DFT results

InRhNbLi in F4̄3m, cubic, fixed LiNbRhAl cell by r2SCAN -> VRH shear modulus G 92.69 GPa, Young's modulus (Voigt–Reuss–Hill average) 244.0 GPa, C11 301.2 GPa, C12 181.1 GPa, C44 124.0 GPa
AgInAl2O4 in P-6m2 by MACE-MPA-0 (machine-learned potential) -> VRH shear modulus G 71.84 GPa, Young's modulus (Voigt–Reuss–Hill average) 184.9 GPa, C11 268.9 GPa, C12 95.63 GPa, C13 42.09 GPa, C33 411.7 GPa
AuIn₂Ag in I4mm, tetragonal by PET-OMAD-S (machine-learned potential) -> VRH shear modulus G 12.44 GPa, Young's modulus (Voigt–Reuss–Hill average) 35.19 GPa, Hill-averaged Poisson ratio 0.414, longitudinal acoustic velocity (polycrystalline average) 2.839 km/s, shear sound speed (polycrystalline) 1.088 km/s, elastic Debye temperature θD 132.9 K
Mn₇Si in Fm3̄m, cubic by PET-OMat-S (machine-learned potential) -> VRH shear modulus G 58.98 GPa, Young's modulus (Voigt–Reuss–Hill average) 151.3 GPa, C11 135.6 GPa, C12 106.5 GPa, C44 134.7 GPa, Hill-averaged Poisson ratio 0.283
FeV₃N in Cmcm, orthorhombic by MACE-MPA-0 (machine-learned potential) -> VRH shear modulus G 63.68 GPa, Young's modulus (Voigt–Reuss–Hill average) 170.3 GPa, Hill-averaged Poisson ratio 0.337, longitudinal acoustic velocity (polycrystalline average) 6.189 km/s, shear sound speed (polycrystalline) 3.067 km/s, elastic Debye temperature θD 461.9 K
CoNi2Li in P4/mmm by PET-OMat-S (machine-learned potential) -> VRH shear modulus G 56.41 GPa, Young's modulus (Voigt–Reuss–Hill average) 141.6 GPa, C11 230.1 GPa, C12 15.36 GPa, C13 67.99 GPa, C33 118.6 GPa
Mo₄W₂TaTi in P4/mmm, tetragonal by EAM (force field) -> VRH shear modulus G 108.7 GPa, Young's modulus (Voigt–Reuss–Hill average) 285.1 GPa, C11 401.7 GPa, C12 172.0 GPa, C13 185.1 GPa, C33 385.3 GPa
Ga₂Sr₄SiGeN₂ in Pm, monoclinic by PET-OMat-S (machine-learned potential) -> VRH shear modulus G 32.39 GPa, Young's modulus (Voigt–Reuss–Hill average) 79.53 GPa, highest Gamma-point phonon wavenumber of the calculated cell 591.4 cm^-1, E_mix (ref. Sr₂GaGeN and Sr₂GaSiN, both P21/m) 0.488 meV atom⁻¹, Hill-averaged Poisson ratio 0.228, longitudinal acoustic velocity (polycrystalline average) 4.602 km/s